First-principles data

r2SCAN+U predicts that BaCo3P4O14 (P21/c, #14) has an elastic constant C11 of 149 GPa, an elastic constant C12 of 58.1 GPa, an elastic constant C13 of 66.7 GPa, an elastic constant C22 of 128 GPa, an elastic constant C23 of 58.9 GPa and an elastic constant C33 of 195 GPa.
r2SCAN+rVV10 gives C2H6O6S2Zn (Cc, #9) an elastic constant C44 of 7.9 GPa, an elastic constant C55 of 9.1 GPa, an elastic constant C66 of 6.7 GPa, an elastic constant C15 of -2.5 GPa, an elastic constant C25 of 1.7 GPa and an elastic constant C35 of -1.2 GPa.
r2SCAN gives AlGa3Zr4 (Pmm2, #25) an elastic constant C11 of 205 GPa, an elastic constant C12 of 103 GPa, an elastic constant C13 of 46.2 GPa, an elastic constant C22 of 162 GPa, an elastic constant C23 of 70.3 GPa and an elastic constant C33 of 273 GPa.
r2SCAN gives In2Zn2Sr3 (C2/m, #12) an elastic constant C44 of 28.8 GPa, an elastic constant C55 of 17.4 GPa, an elastic constant C66 of 12.8 GPa, an elastic constant C15 of 6.9 GPa, an elastic constant C25 of -3.8 GPa and an elastic constant C35 of 5.9 GPa.
r2SCAN gives ScHo3O6 (R-3, #148) an elastic constant C11 of 278 GPa, an elastic constant C12 of 102 GPa, an elastic constant C13 of 126 GPa, an elastic constant C33 of 218 GPa, an elastic constant C44 of 68.0 GPa and an elastic constant C14 of -3.6 GPa.
r2SCAN predicts that In5KS8 (C2/m, #12) has an elastic constant C44 of 17.3 GPa, an elastic constant C55 of 15.7 GPa, an elastic constant C66 of 10.1 GPa, an elastic constant C15 of -2.7 GPa, an elastic constant C25 of 2.0 GPa and an elastic constant C35 of 1.1 GPa.
r2SCAN gives V5W5Si6 (Amm2) an elastic constant C44 of 151 GPa, an elastic constant C55 of 130 GPa and an elastic constant C66 of 127 GPa.
r2SCAN predicts that CrGa2InS6 (C2/c, #15) has an elastic constant C46 of 10.4 GPa.
r2SCAN+U gives MnBO3 (C2/c) an elastic constant C44 of 84.9 GPa, an elastic constant C55 of 52.9 GPa, an elastic constant C66 of 64.6 GPa, an elastic constant C15 of 15.1 GPa, an elastic constant C25 of 28.6 GPa and an elastic constant C35 of 28.1 GPa.
r2SCAN predicts that Ga3PdRu2 (Cmmm, #65) has an elastic constant C44 of 88.8 GPa, an elastic constant C55 of 104 GPa and an elastic constant C66 of 104 GPa.
r2SCAN gives Ba8Ge2P (C2/m) an elastic constant C11 of 20.7 GPa, an elastic constant C12 of 11.1 GPa, an elastic constant C13 of 8.5 GPa, an elastic constant C22 of 34.3 GPa, an elastic constant C23 of 13.3 GPa and an elastic constant C33 of 30.3 GPa.
r2SCAN+rVV10 predicts that cubic perovskite cesium strontium chloride has an elastic constant C11 of 61.0 GPa, an elastic constant C12 of 6.8 GPa and an elastic constant C44 of 6.7 GPa.
r2SCAN predicts that Na2NHSO3 (Pccn, #56) has an elastic constant C44 of 13.5 GPa, an elastic constant C55 of 18.4 GPa and an elastic constant C66 of 15.5 GPa.
r2SCAN gives Mg4Sr3Ba2 (P-3m1, #164) an elastic constant C11 of 34.4 GPa, an elastic constant C12 of 11.9 GPa, an elastic constant C13 of 6.1 GPa, an elastic constant C33 of 32.7 GPa, an elastic constant C44 of 6.1 GPa and an elastic constant C14 of 4.8 GPa.
r2SCAN gives LiBiF6 (R-3) an elastic constant C15 of -1.5 GPa.
r2SCAN predicts that GaRh4Mg3 (P4/mmm, #123) has an elastic constant C11 of 256 GPa, an elastic constant C12 of 86.8 GPa, an elastic constant C13 of 102 GPa, an elastic constant C33 of 228 GPa, an elastic constant C44 of 87.4 GPa and an elastic constant C66 of 67.1 GPa.